When VFeB3 in Cmcm is calculated with r2SCAN meta-GGA, the elastic constant (C44) is 244 GPa, the elastic constant (C55) is 239 GPa and the elastic constant (C66) is 218 GPa.
When TiFe4Si3 in Im-3m, no. 229 is calculated with r2SCAN meta-GGA, the volume is 11 Å³ per atom.
When a neutral In vacancy in LaInAl in Pnma (24-atom cell) is calculated with r2SCAN meta-GGA, the mean outward shift of the defect site's first shell of neighbours is 0.095 Å and the largest shift of a host atom is 0.428 Å.
When Cs2RbAlAs2 in Ibam, no. 72 is calculated with r²SCAN+rVV10, the energy of formation is -0.7 eV per atom.
When Cd2TiO4 in Fd-3m, no. 227 is calculated with r2SCAN meta-GGA, the volume is 13 Å³ per atom.
We ran r²SCAN with HSE06 band edges on interstitial Sn (Sn_i) in In2SnO5 in Cmcm, no. 63 (in the growth that favours it most) and found that its formation energy with Fermi level at valence band top (charge +2) is -3.94 eV, its formation energy with Fermi level at valence band top (charge +1) is -1.13 eV and its formation energy with Fermi level at valence band top (charge 0) is 1.76 eV.
We ran r2SCAN meta-GGA on Hf2Se3 in C2/m and found that its states at Fermi level with spin-orbit coupling is 0.44 per eV per atom.
When CaFeGaO4 in Cmcm (at 300 K) is calculated with r²SCAN+U, the median speed (heat carriers along the worst direction) is 2.3 km/s and the median lifetime (heat carriers along the worst direction) is 11 ps.
We ran r2SCAN meta-GGA on the (100) facet of MgZr3Zn4 in I4/mmm, no. 139 and found that its work function is 4.2 eV.
When RbCe2Se3 in P6_3/mmc, no. 194 is calculated with r²SCAN+rVV10, the band centre from the Fermi level (filled shells, Se 4p) is -3.64 eV.
When La3IrBr3 in I4_132, no. 214 is calculated with r²SCAN+rVV10, the bulk modulus is 33 GPa.
When a H interstitial (H_i) in BaPt2P3 in P2_1/c, no. 14 is calculated with DD-RSH-CAM, the transition level above valence band (+1/0) is 0.48 eV and the transition level below conduction band (+1/0) is 0.01 eV.
We ran r2SCAN meta-GGA on Y2Ru2Zn in C2/c and found that its resistivity times mean free path along worst axis is 37.1 ×10⁻¹⁶ Ω m² and its spin polarisation of current is 3 %.
When Y2Ir2Ge in C2/c, no. 15 is calculated with Ziman's formula (on r²SCAN's electron-phonon coupling, with PBEsol's spin-orbit correction), the rise of the phonon-limited resistivity with temperature at 300 K in r2SCAN, with any correction for spin-orbit coupling is 0.347 % per K.
When orthorhombic CsPbBr3 is calculated with r²SCAN+rVV10, the bulk over shear modulus is 2.14, the longitudinal sound speed is 2.41 km/s, the transverse sound speed is 1.29 km/s, the mean sound speed is 1.44 km/s, the Debye temperature is 129 K and the minimum lattice thermal conductivity is 0.25 W/(m K).
We ran r2SCAN meta-GGA on NaCe3GeS7 in P6_3, no. 173 and found that its electron mass (along c) is 11 m_e.
We ran PET-OMat-S (machine-learned potential) on PbSn in R-3m (-3% uniaxial strain along [1-100]) and found that its lowest optical phonon at the zone centre (negative if imaginary) is 13.57 cm⁻¹.
We ran r2SCAN meta-GGA on Sr2Mn2O4Se in Pnma, no. 62 (remark: without LO-TO splitting) and found that its top optical phonon is 658 cm⁻¹.
When RbBaInP2 in C2/m, no. 12 is calculated with r²SCAN + SOC, the valence spin splitting is 0.00 meV, the valence spin splitting coefficient α is 0.00 eV Å, the conduction spin splitting is 0.00 meV and the conduction spin splitting coefficient α is 0.00 eV Å.
When NiO2 in P63mc is calculated with r²SCAN+U+rVV10, the highest phonon frequency is 703 cm-1, the mean phonon frequency is 481 cm-1, the Debye temperature of the mean phonon frequency is 923 K, the widest phonon gap is 0 cm-1, the zero point energy is 89.5 meV/atom and the isochoric specific heat at 298 K is 0.529 J/(g K).
We ran r²SCAN+U+rVV10 on RbCrCl3 in C2/c, no. 15 and found that its shear modulus is 8.2 GPa, its Young's modulus is 21.7 GPa, its Poisson ratio is 0.32, its density is 3.12 g/cm³, its hydrostatic bulk modulus is 19.6 GPa and its universal anisotropy index is 2.9.
We ran r²SCAN + SOC on body-centered tetragonal NbO2 in I4_1/a, no. 88 (remark: The undoped crystal's own electrons and holes change the coefficient by 10 μV/K or more up to 10¹⁹ per cm³ at 600 K and up to 10²⁰ at 900 K, and the second set's often at heavier doping and lower temperature too. Those values, of which some even have their sign reversed, hang on the gap, and on giving electrons and holes the same relaxation time. r2SCAN usually makes a gap too narrow. HSE06 gives these bands a gap of 1.49 eV; The holes are so heavy that they may hop rather than move in bands, which the calculation assumes) and found that its undoped conductivity over relaxation time (600 K) is 0.015 ×10¹⁸ per Ω m s and its undoped conductivity over relaxation time (900 K) is 0.23 ×10¹⁸ per Ω m s.
When InNbTeO5(TeO3) in Pca2_1, no. 29 is calculated with HSE06 hybrid DFT, the electronic permittivity is 4.57, the refractive index is 2.14, the birefringence is 0.104, the reflectance below the gap is 0.132 and the electronic polarisability is 20.9 Å³ per formula unit.
We ran r2SCAN meta-GGA on Mg6AgSn5 in Cmmm, no. 65 and found that its field gradient Vzz (Ag) is -1.85 ×10²¹ V/m² and its field gradient's asymmetry (Ag) is 0.13.
When CsMgSbTe3 in Cmc21 is calculated with r²SCAN+rVV10, the energy of formation is -0.8 eV per atom.
When monoclinic Cu2SiS3 in Cc, no. 9 (+3% biaxial strain in the (001) plane, other dimensions held) is calculated with DFT (PBEsol), the energy relative to the unstrained cell is 19.99 meV/atom and the mean in-plane stress, positive in tension is 5.830 GPa.
When La3Pd3Bi4 in I-43d, no. 220 is calculated with r²SCAN+rVV10, the interband ε2 (0.5 eV) is 74, the interband ε2 (0.75 eV) is 37, the interband ε2 (1 eV) is 16, the interband ε2 (1.25 eV) is 14, the interband ε2 (1.5 eV) is 9.2 and the interband ε2 (2 eV) is 14.
When electrons in Ba3LaScS6 in R-3c is calculated with r²SCAN + SOC, the Seebeck coefficient at 300 K (doping 1e+18 per cm³) is -677 μV/K, the Seebeck coefficient at 300 K (doping 1e+19 per cm³) is -478 μV/K, the Seebeck coefficient at 300 K (doping 1e+20 per cm³) is -279 μV/K and the Seebeck coefficient at 300 K (doping 1e+21 per cm³) is -78 μV/K.
When LiIn2SbTe2 in I-4m2 is calculated with r²SCAN+rVV10, the shear modulus is 15 GPa and the Young's modulus is 38 GPa.
When AgAuAl2O4 in P-6m2 (at 300 K) is calculated with r2SCAN meta-GGA, the cubic forces at classical thermal displacements percent of harmonic is 14, the four phonon percent of heat carrying phonons scattering is 10 and the tunnelling percent of conductivity is 1.
We ran r2SCAN meta-GGA on Ti6CoRh5 in Cmmm, no. 65 and found that its field gradient Vzz (Co) is 2.27 ×10²¹ V/m², its field gradient's asymmetry (Co) is 0.06, its quadrupole coupling size (Co) is 23.1 MHz and its highest NQR line (Co) is 4.94 MHz.
When interstitial O (O_i) in La2O2Te in I4/mmm, no. 139 is calculated with HSE06 hybrid DFT (remark: further charges may be stable), the transition level above valence band (0/-2) is 1.30 eV and the transition level below conduction band (0/-2) is 1.48 eV.